Calculations on silver metasilicate (Ag2SiO3) in P212121 with a fit to the RPA's screening (on r²SCAN's bands) yield a range-separation parameter of the model dielectric function of 1.39 Å⁻¹.
Calculations on cubic cadmium(II) fluoride with a fit to the RPA's screening (on r²SCAN's bands) yield a range-separation parameter of the model dielectric function of 1.48 Å⁻¹.
With a fit to the RPA's screening (on r²SCAN's bands), we obtain for ZnAlSbTe in R3m a range-separation parameter of the model dielectric function of 1.15 Å⁻¹.
With a fit to the RPA's screening (on r²SCAN's bands), we obtain for Ag2Al2SeS3 in C2 a range-separation parameter of the model dielectric function of 1.25 Å⁻¹.
With a fit to the RPA's screening (on r²SCAN's bands), we obtain for chalcopyrite zinc germanium arsenide a range-separation parameter of the model dielectric function of 1.20 Å⁻¹.
With a fit to the RPA's screening (on r²SCAN's bands), we obtain for BaSiAt in I-4 a range-separation parameter of the model dielectric function of 1.08 Å⁻¹.
Calculations on LiPrS2 in R-3m with a fit to the RPA's screening (on r²SCAN's bands) yield a range-separation parameter of the model dielectric function of 1.22 Å⁻¹.
Calculations on indium(III) fluoride (InF3) in Cmcm with a fit to the RPA's screening (on r²SCAN's bands) yield a range-separation parameter of the model dielectric function of 1.32 Å⁻¹.
Calculations on half-Heusler ScNiSb in F-43m with a fit to the RPA's screening (on r²SCAN's bands) yield a range-separation parameter of the model dielectric function of 1.36 Å⁻¹.
With a fit to the RPA's screening (on r²SCAN's bands), we obtain for the rubidium calcium beryllium fluoride Rb2Ca2Be3F12 in P213 a range-separation parameter of the model dielectric function of 1.40 Å⁻¹.
Calculations on magnesium metagermanate (MgGeO3) in R-3c with a fit to the RPA's screening (on r²SCAN's bands) yield a range-separation parameter of the model dielectric function of 1.42 Å⁻¹.